Computed values

r²SCAN+U run on MnWF5 (space group No. 82) finished: density = 5.20 g/cm³